Simulation summary

When WB5 (P-6m2, No. 187) is calculated with DFT (PBE), the conventional cell volume is 149.2 Å³, the number of atoms in the cell is 18 and the volume per atom is 8.290 Å³.
We ran DFT (r2SCAN) on Hf4TaGe3 (I4/mcm, No. 140) and found that its unit-cell volume (Z = 4) is 585.9 Å³ and its volume per atom is 18.31 Å³.
We ran DFT (r2SCAN) on AgGa5 (Cmmm) and found that its unit-cell volume is 211.2 Å³, its number of atoms in the cell is 12 and its volume per atom is 17.60 Å³.
When ordered ZnS0.5Se0.5 (Cm, No. 8) is calculated with DFT-LDA, the volume of the conventional unit cell (16 atoms) is 329.0 Å³.
When Bi2Mo2O9 (P21/c, No. 14) is calculated with PBE+U, the volume of the unit cell (104 atoms) is 1613 Å³.
We ran DFT-LDA on Rb3CoH6 (Fm-3m, No. 225) and found that its unit cell volume is 563.5 Å³, its number of formula units Z is 4 and its volume per atom is 14.09 Å³.
When BiFe3O6 (Pna21) is calculated with r2SCAN+U, the unit cell volume (40 atoms) is 485.2 Å³.
When B20 FeGe (P213) is calculated with r2SCAN+D3, the cell volume (Z = 4) is 100.7 Å³ and the volume per atom is 12.59 Å³.
We ran DFT-LDA on Ga3PSb2 (C2221, No. 20) and found that its conventional cell volume (Z = 4) is 594.0 Å³ and its volume per atom is 24.75 Å³.
We ran DFT (PBEsol) on CuAg3 (Pm-3m, No. 221) and found that its unit-cell volume (Z = 1) is 61.57 Å³.
When Mg2PtSn (P63/mmc) is calculated with DFT (r2SCAN), the unit cell volume is 155.9 Å³, the number of formula units Z is 2 and the volume per atom is 19.49 Å³.
When Cd2Al (P-62m, No. 189) is calculated with optB88-vdW, the unit cell volume (9 atoms) is 202.0 Å³.
We ran DFT (PBEsol) on TiRhAuSn (F-43m, No. 216) and found that its unit cell volume is 266.8 Å³ and its number of atoms in the cell is 16.
We ran DFT (r2SCAN) on Y3NO3 (R-3m, No. 166) and found that its volume of the conventional unit cell (hexagonal axes) is 660.4 Å³ and its number of atoms in the cell is 42.
When GeSSe (Cc) is calculated with DFT (PBEsol), the volume of the unit cell is 302.5 Å³, the number of formula units Z is 4 and the volume per atom is 25.21 Å³.
When Zr6FeSn2 (P-62m, No. 189) is calculated with PET-OMat-S (machine-learned potential), the unit cell volume (Z = 1) is 193.2 Å³.